Computed values

Q: What does DFT-HSE06 give for Mg on Ti's site next to Mg on Ti's site in rutile TiO2 (P42/mnm) (remark: sensitive to the host's soft mode)?
A: The metastable (−1/−2) defect level above the top of the valence band is 0.63 eV, the metastable (−1/−2) defect level below the bottom of the conduction band is 2.75 eV, the metastable (−2/−3) defect level above the top of the valence band is 0.74 eV and the metastable (−2/−3) defect level below the bottom of the conduction band is 2.65 eV.

Task: estimate the DFT-r2SCAN result for RbCuTiSe2S (Cmcm).
Answer: main component V_zz of the EFG tensor at Se -3.96 ×10²¹ V/m², selenium electric field gradient (EFG) asymmetry parameter 0.24, main component V_zz of the EFG tensor at S -3.32 ×10²¹ V/m², sulfur electric field gradient (EFG) asymmetry parameter 0.16, S NQCC (absolute value) 5.57 MHz and maximum sulfur nuclear quadrupole resonance (NQR) frequency 2.79 MHz

Q: What does DFT-r2SCAN give for a (100)-oriented LaFe4P2 surface (P4_2/mnm, tetragonal)?
A: The work function is 4.34 eV.

Q: What does r2SCAN+U give for CuNiGaF6 (P-31c, trigonal)?
A: The heat of formation is -2.26 eV/atom.

Q: What does r2SCAN+rVV10 give for KNa4GeAs3 (Pnma, orthorhombic)?
A: The centroid of the occupied As 4s PDOS (E_VBM = 0) is -9.57 eV, the occupation n_4p per As atom is 4.3 and the centroid of the occupied As 4p PDOS (E_VBM = 0) is -1.36 eV.

Task: estimate the DFT-r2SCAN result for FeNi5Pd2 (I4/mmm, tetragonal).
Answer: main component V_zz of the EFG tensor at Fe -0.50 ×10²¹ V/m², iron electric field gradient (EFG) asymmetry parameter 0.00, main component V_zz of the EFG tensor at Pd 1.60 ×10²¹ V/m², palladium electric field gradient (EFG) asymmetry parameter 0.00, Pd NQCC (absolute value) 25.5 MHz and maximum palladium nuclear quadrupole resonance (NQR) frequency 7.66 MHz

Task: estimate the DFT-r2SCAN result for CoNi2Pt (Pmm2).
Answer: real dielectric function ε_1(633 nm) -13 and Im(ε) at 633 nm 27

Task: estimate the DFT-r2SCAN result for K2TiSnO4 (Pmmn, orthorhombic).
Answer: m_e* 1.10 mₑ

Q: What does DFT-r2SCAN give for Ni5Cu3Zn3 (P1)?
A: The bare plasma frequency ω_pl is 4.39 eV, the root-mean-square Fermi velocity is 3.92 ×10⁵ m/s, the ρλ is 10.7 ×10⁻¹⁶ Ω m², the minimum plasma frequency is 3.94 eV, the largest principal plasma frequency is 4.72 eV and the resistivity–mean free path product along the best axis is 9.31 ×10⁻¹⁶ Ω m².

Task: estimate the DFT-HSE06 result for NaTaS3 (C2/c, monoclinic).
Answer: theoretical band-gap energy 2.24 eV

Task: estimate the revTPSS result for Sr2YLaIr (P4/mmm, tetragonal).
Answer: average DOS within approximately ±0.2 eV of the Fermi level 1.017 states/eV per atom

Task: estimate the r2SCAN with HSE06 band edges result for the Hg vacancy in AgHg2AlS4 (I-42m, tetragonal) (under the most favorable growth conditions for the defect) (remark: further charges may be stable).
Answer: charge-state +4 formation energy (E_F at the VB maximum) 0.79 eV, charge-state +2 formation energy (E_F at the VB maximum) 0.85 eV, charge-state 0 formation energy (E_F at the VB maximum) 1.91 eV, charge-state -1 formation energy (E_F at the VB maximum) 2.50 eV and charge-state -2 formation energy (E_F at the VB maximum) 3.17 eV

Task: estimate the DFT-r2SCAN result for VAgZn2 (P4/mmm) (on the lattice of VAgAl2).
Answer: ρ_0λ within the basal plane 11.86 10⁻¹⁶ Ω m² and (ρλ)_c 14.36 10⁻¹⁶ Ω m²

Task: estimate the DFT-HSE06 result for Na2Cu(CO3)(SO4) (P21/m).
Answer: theoretical band-gap energy 3.68 eV

Q: What does DFT-r2SCAN give for ScTiGe (P4/nmm, tetragonal)?
A: The average QTAIM atomic volume of Sc is 12.2 Å3, the average QTAIM atomic volume of Ti is 14.2 Å3 and the average QTAIM atomic volume of Ge is 29.4 Å3.

Q: What does GW (G₀W₀@r2SCAN) give for double perovskite Ba2ScNbO6 (Fm-3m, cubic)?
A: The theoretical band-gap energy is 4.64 eV.

Task: estimate the DFT-r2SCAN result for AuScGeS3 (Cmcm, orthorhombic).
Answer: elastic constant C44 15.8 GPa, elastic constant C55 28.2 GPa and elastic constant C66 33.8 GPa

Q: What does DFT-r2SCAN give for Zr4N3 (C2/m, monoclinic)?
A: The elastic constant C11 is 377 GPa, the elastic constant C12 is 92.4 GPa, the elastic constant C13 is 159 GPa, the elastic constant C22 is 415 GPa, the elastic constant C23 is 128 GPa and the elastic constant C33 is 349 GPa.

Q: What does r2SCAN with HSE06 band edges give for a Cu-on-Hg antisite defect in CuHg2BS4 (I-4, tetragonal) (Wyckoff site 2b, x = 0, y = 0, z = 0.5, growth conditions minimizing the defect formation energy) (remark: further charges may be stable)?
A: The energy of defect formation with the Fermi level at the gap centre is 0.14 eV.

Task: estimate the DFT-r2SCAN result for Pd3PtSe8 (R-3, rhombohedral).
Answer: average DOS within approximately ±0.4 eV of the Fermi level 0.535 states/eV per atom, shear modulus (VRH average) 14.59 GPa, E_Hill 41.65 GPa, energy relative to the composition-weighted average of PdSe2 and PtSe2 in their Pbca forms 0.544 meV/atom, polycrystalline Poisson's ratio ν (Hill average) 0.428 and polycrystalline P-wave velocity 3.835 km s⁻¹

Task: estimate the DFT-r2SCAN result for ZrIrPd2 (P4/mmm, tetragonal).
Answer: density of states at the Fermi level with spin-orbit coupling 0.72 per eV per atom

Q: What does DFT-HSE06 give for CuSeO4 (P-1)?
A: The theoretical direct band gap is 4.13 eV.

Task: estimate the r2SCAN+rVV10 result for Sr3Y4Te8 (C2/m, monoclinic).
Answer: mean net atomic charge of Sr from Bader analysis 1.42 e, mean net atomic charge of Y from Bader analysis 1.79 e and mean net atomic charge of Te from Bader analysis -1.42 e

Q: What does DFT-r2SCAN give for the neutral Ga vacancy in Fe4CoGa2 (R-3m, rhombohedral) (Ga-rich limit) (remark: ends as Fe on Ga's site beside a vacancy of Fe)?
A: The defect formation energy without geometry optimisation is 2.54 eV and the change in total magnetic moment is 1.9 Bohr magnetons.